According to HSE06, a neutral Te monovacancy (V_Te) (site 1 of 3) in InY₆Te₅ in C2/m (vs. pure elements, 36 atoms/cell) (remark: doubtful: it includes the strain energy of another functional's geometry) has a formation energy of 4.0 eV.
According to MS-PBEl, a neutral O interstitial in ZrPd14Sn in P4/mmm (32-atom cell, from the pure elements) (remark: doubtful: it includes the strain energy of another functional's geometry) has a formation energy of 0.5 eV.
At the r2SCAN level, a neutral Cu monovacancy (V_Cu) in BaCuCO₃F₂ in Pbcm (Cu-rich growth conditions) shows a formation energy of 2.7 eV.
At the r2SCAN+SOC level, a neutral Rh monovacancy (V_Rh) in Cu₅Rh in Cmmm (36-atom host supercell, Cu-rich regime) (remark: doubtful: it includes the strain energy of another functional's geometry) shows a formation energy of 1.2 eV.
According to PBEsol+D3(BJ), a neutral native N interstitial (Nᵢ) in LaBaNO in Pca2₁ (vs. pure elements, 32 atoms/cell) (remark: doubtful: it includes the strain energy of another functional's geometry) has a formation energy of -0.1 eV.
At the r2SCAN level, a neutral Ti monovacancy (V_Ti) (12-fold site) in CoTi₅ in P6₃/mmc (36-atom host supercell, Ti-rich regime) shows a formation energy of 1.5 eV.
According to r2SCAN, a neutral Cd vacancy in MgCdS2 in R3m (Cd-rich) has a formation energy of 4.5 eV.
At the PBEsol level, a neutral Fe monovacancy (V_Fe) in PtFeMnTi in F4̄3m (vs. pure elements, 32 atoms/cell) shows a formation energy of 1.0 eV.
According to r2SCAN+rVV10, a neutral Cd monovacancy (V_Cd) in Cd₄HgSe₅ in R3m (3a site (0, 0, 0.4), Cd-rich conditions) has a formation energy of 3.2 eV.
At the MACE-MPA-0 (machine-learned potential) level, neutral C in an interstitial position (Cᵢ) in RuNbK₂O₆ in Fm3̄m (vs. pure elements, 30 atoms/cell) shows a formation energy of 2.4 eV.
At the r2SCAN level, a neutral Sr monovacancy (V_Sr) in Al₂Pt₃Sr in P6/mmm (Sr-rich growth conditions) shows a formation energy of 3.1 eV.
According to optPBE-vdW, a neutral Na-on-Hf antisite defect (Na_Hf) in Hf₂BiNaO₆ in C2/m (vs. pure elements, 30 atoms/cell) (remark: doubtful: it includes the strain energy of another functional's geometry) has a formation energy of 7.8 eV.
According to rVV10, a neutral F vacancy (site 1 of 3) in MgB2F8 in C2/m (33-atom cell, from the pure elements) has a formation energy of 6.5 eV.
At the r2SCAN+rVV10 level, a neutral Se monovacancy (V_Se) in CsSbSe₂ in P1̄ (Se-rich growth conditions) shows a formation energy of 1.4 eV.
At the HSE06+D3(BJ) level, a neutral Be interstitial in Be2H4BNO3F2 in R3 (52-atom cell, from the pure elements) (remark: doubtful: it includes the strain energy of another functional's geometry) shows a formation energy of -0.5 eV.
At the r2SCAN level, neutral O in an interstitial position (Oᵢ) in NiIr₄Ca₂P₃ in P4̄m2 (vs. pure elements, 30 atoms/cell) shows a formation energy of -0.8 eV.